| Crystal | Space group | Method | Remark | Result |
|---|---|---|---|---|
| MgScGe2 | Amm2 | PBEsol | - | volume of the unit cell (Z = 2) 151.0 Å³ |
| Sr3GaO | Pm-3m | PET-OMAD-S (machine-learned potential) | - | volume of the unit cell 130.3 Å³; number of atoms in the cell 5 |
| Tl8TeS3Se4 | P3m1 | MACE-MPA-0+D3(BJ) (machine-learned potential) | - | volume of the unit cell (16 atoms) 495.2 Å³; volume per atom 30.95 Å³ |
| zincblende SiGe | - | r2SCAN | - | volume of the unit cell 170.5 Å³; number of atoms in the cell 8; volume per atom 21.32 Å³ |
| MgLaSn | Fmmm | PBEsol | doubtful: it relaxed to a cell whose proportions differ from the given one's by over 8% | volume of the unit cell (Z = 8) 670.4 Å³ |
| Cs2AuCuTe2 | C2/m | HSE06 | - | volume of the unit cell (Z = 2) 540.2 Å³ |
| Sc2Si | Pnma | r2SCAN | - | volume of the unit cell (12 atoms) 245.2 Å³; volume per atom 20.43 Å³ |
| MgZnMo2O8 | P2 | PET-OMAD-S (machine-learned potential) | - | volume of the unit cell 130.4 Å³; number of formula units Z 1 |
| Cu2Pt | P-3m1 | r2SCAN | - | volume of the unit cell (Z = 1) 39.36 Å³; volume per atom 13.12 Å³ |
| Y2PtPdBi2 | R3m | PBE | - | volume of the unit cell (hexagonal axes, 18 atoms) 462.5 Å³; volume per atom 25.69 Å³ |
| tantalum | Im-3m | PBE+SOC | - | volume of the unit cell (2 atoms) 36.59 Å³; volume per atom 18.29 Å³ |
| CaSn2Se3 | Immm | optB86b-vdW | - | volume of the unit cell 323.4 Å³; number of formula units Z 2 |